Calculated properties

| Crystal | Space group | Method | Result |
|---|---|---|---|
| Zr5Ti | Amm2 | DFT-r2SCAN | zirconium 4d occupation number per atom 3.1; band center ε_4d − E_F of occupied Zr states -1.59 eV; titanium 3d occupation number per atom 2.8; band center ε_3d − E_F of occupied Ti states -1.25 eV |
| Y5Rh2Te | I4/mcm, tetragonal | DFT-r2SCAN | yttrium 4d occupation number per atom 2.0; band center ε_4d − E_F of occupied Y states -1.93 eV; rhodium 4d occupation number per atom 8.4; band center ε_4d − E_F of occupied Rh states -2.51 eV; tellurium 5s occupation number per atom 1.6; band center ε_5s − E_F of occupied Te states -12.57 eV |